Computed values

compound; symmetry; functional; intrinsic conductivity per unit relaxation time (σ/τ) at T = 300 K [×10¹⁸ per Ω m s]; intrinsic conductivity per unit relaxation time (σ/τ) at T = 600 K [×10¹⁸ per Ω m s]; intrinsic conductivity per unit relaxation time (σ/τ) at T = 900 K [×10¹⁸ per Ω m s]
ZrP₂ (zirconium phosphide); Pnma, #62; HSE06 + spin-orbit coupling; 110; 110; 110